Calculated properties

When Au on Mg's site in Mg3CdS4 (space group P-43m) is calculated with the study of a defect (r2SCAN, along one configuration coordinate), the full width at half maximum of the defect emission at 300 K is 0.34 eV and the total Huang-Rhys (HR) factor of the defect centre is 9.8.